| compound | symmetry | theory | result |
|---|---|---|---|
| sodium aluminum molybdate | C2/c | r²SCAN+rVV10 | DOS effective mass of electrons m<sub>de</sub> 6.22 m_0; density of states effective mass of holes m<sub>dh</sub> 6.66 m_0; minimum CB to CB+1 separation ΔE<sub>min</sub> around the CBM 0.07 eV; smallest principal value of the conduction-band effective mass tensor 3.17 m_0; effective electron mass m<sub>n</sub>* in the direction of largest mass 45.99 m_0; splitting between the spin-up and spin-down conduction band minima 0.00 eV |
| Zn3SeS2 | Cc | a calculation of effective masses (r²SCAN on HSE06's structure, without spin-orbit coupling) | DOS effective mass of electrons m<sub>de</sub> 0.17 m_0; density of states effective mass of holes m<sub>dh</sub> 1.43 m_0; average effective mass of holes 0.77 m_0; minimum CB to CB+1 separation ΔE<sub>min</sub> around the CBM 1.10 eV; smallest principal value of the conduction-band effective mass tensor 0.18 m_0; effective electron mass m<sub>n</sub>* in the direction of largest mass 0.18 m_0 |